Simulation summary

* Cu₃Si₂ [R-3m, #166], +3.38% shear strain between [0001] and [1-100]: vdW-DF2 electronic DOS in a window of about ±0.2 eV centered on the Fermi energy 0.312 states/eV per atom, energy difference ΔE with respect to the unstrained lattice 1.962 meV atom⁻¹, shearing stress (τ) 1.347 GPa
* Co₃Cu [P-6m2, #187]: PBEsol electronic DOS in a window of about ±0.2 eV centered on the Fermi energy 0.985 states/eV per atom, mean magnitude of the group velocity on the Fermi surface 2.781 10⁵ m/s, spin polarization ratio near the Fermi energy -65.52 %, max. atomic spin moment m_s 1.551 μB, magnetocrystalline anisotropy energy (positive for an easy axis) 0.023 meV atom⁻¹, uniaxial magnetocrystalline anisotropy constant K_u (positive for easy axis) 0.345 MJ/m³
* Ru3Ni2 [Cmmm]: PBEsol+SOC electronic DOS in a window of about ±0.2 eV centered on the Fermi energy 1.297 states/eV per atom
* AgInSe₂ [R-3m, #166], on the lattice of AgBiSe2: WC electronic DOS in a window of about ±0.2 eV centered on the Fermi energy 0.313 states/eV per atom, mean magnitude of the group velocity on the Fermi surface 3.817 10⁵ m/s
* TiFe2In [P4/mmm]: MS0 (remark: doubtful) electronic DOS in a window of about ±0.2 eV centered on the Fermi energy 0.506 states/eV per atom, mean magnitude of the group velocity on the Fermi surface 4.158 10⁵ m/s, spin polarization ratio near the Fermi energy 9.64 %, max. atomic spin moment m_s 2.333 μB
* Sc2ZnSi2 [P4/mbm]: PBEsol electronic DOS in a window of about ±0.2 eV centered on the Fermi energy 0.272 states/eV per atom, isotropic shear modulus μ (Hill approximation) 77.34 GPa, VRH-averaged elastic modulus E 186.2 GPa, C11 171.6 GPa, C12 69.37 GPa, C13 67.68 GPa
* AuGa₃La [I4mm, #107], on the lattice of LaNiGa3: vdW-DF2 electronic DOS in a window of about ±0.2 eV centered on the Fermi energy 0.420 states/eV per atom
* PdSi₂Zr₂ [Immm, #71]: LDA electronic DOS in a window of about ±0.2 eV centered on the Fermi energy 0.621 states/eV per atom